Calculated properties

| Crystal | Symmetry | lab value | Theory | Remark | Result |
|---|---|---|---|---|---|
| CuTiZn | P-6m2 | - | DFT-r2SCAN | - | energy above hull 53 meV/atom; cohesive energy 3.51 eV/atom; states at Fermi level 0.59 per eV per atom; unenhanced Sommerfeld coefficient 4.20 mJ/(mol K²); density 7.10 g/cm³ |
| Ag9Au2La3 | Immm | - | DFT-r2SCAN | - | energy above hull 54 meV/atom; cohesive energy 3.48 eV/atom; states at Fermi level 0.50 per eV per atom; unenhanced Sommerfeld coefficient 16.7 mJ/(mol K²); density 9.58 g/cm³; formation energy with spin-orbit coupling -0.306 eV/atom |
| In5MgS8 | F-43m | - | DFT-r2SCAN | - | energy above hull 39 meV/atom; cohesive energy 3.53 eV/atom; states at Fermi level 0.20 per eV per atom; unenhanced Sommerfeld coefficient 6.6 mJ/(mol K²); density 4.37 g/cm³ |
| γs-FeLi2O4Si | - | - | r²SCAN+U | - | vibrational entropy (50 K) 5.6 J/(mol K); vibrational entropy (100 K) 24.0 J/(mol K); vibrational entropy (200 K) 72.8 J/(mol K); vibrational entropy (298 K) 120.0 J/(mol K); vibrational entropy (600 K) 232.0 J/(mol K); vibrational entropy (1000 K) 326.4 J/(mol K) |
| MgSnPBi | I212121 | - | DFT-PBEsol | - | lowest optical phonon at the zone centre (negative if imaginary) 41.19 cm⁻¹; mean linear thermal expansion coefficient at 300 K 2.346 10⁻⁶/K; mean Grüneisen parameter at 300 K 0.226; heat capacity at constant pressure at 300 K 93.24 J/(mol K); entropy at 298.15 K 154.76 J/(mol K) |
| Ni3In10 | R-3m | - | PET-MAD, harmonic, at constant volume, on a structure that the potential relaxed and DFT didn't | - | harmonic heat capacity at 298 K by a learned potential 315 J/(mol K) |
| amorphous Co-P-Zr-B alloy (21 at.% P, 12 at.% Zr and 11 at.% B, balance Co) | - | - | DFT-r2SCAN | a learned potential made the glass | vibrational entropy at 300 K 3.09 k_B per atom; zero-point energy 48.0 meV/atom |
| GaSi3Sr2 | Pmm2 | - | DFT-r2SCAN | - | energy above hull 26 meV/atom; cohesive energy 3.87 eV/atom; states at Fermi level 0.39 per eV per atom; unenhanced Sommerfeld coefficient 5.58 mJ/(mol K²); density 3.92 g/cm³ |
| orthorhombic BCr | - | - | PBEsol+DMFT | - | electronic heat capacity coefficient γ 4.036 mJ/(mol K²) |
| La5Sn3 | P63/mcm | - | DFT-r2SCAN | - | electrons part of heat capacity 4.0 J/(mol K) |
| Mg2PRu2 | P4/mbm | - | DFT-r2SCAN | - | energy above hull 0.0 meV/atom; cohesive energy 4.35 eV/atom; states at Fermi level 0.27 per eV per atom; unenhanced Sommerfeld coefficient 3.20 mJ/(mol K²); density 5.98 g/cm³ |
| α-BeBr2 | - | standard entropy 108 J/(mol K) (298 K) | r²SCAN+rVV10 | - | vibrational entropy (50 K) 20.1 J/(mol K); vibrational entropy (100 K) 44.4 J/(mol K); vibrational entropy (200 K) 78.9 J/(mol K); vibrational entropy (298 K) 103.2 J/(mol K); vibrational entropy (600 K) 151.5 J/(mol K); vibrational entropy (1000 K) 188.7 J/(mol K) |